Simulation summary

[DFT (r2SCAN)] Al4GaCu3Sr2 (P-4m2): cell volume V = 195.2 Å³, number of formula units Z = 1
[hybrid DFT (HSE06)] Sc3As2S (Immm): volume of the unit cell (12 atoms) = 233.4 Å³